Formula; Symmetry; System; Theory; Width of the defect's emission band at half its height, at 300 K [eV]
Sb3ScTe6; R-3m; iron-for-antimony substitution (Fe_Sb); the study of a defect (r²SCAN+rVV10, along one configuration coordinate); 0.16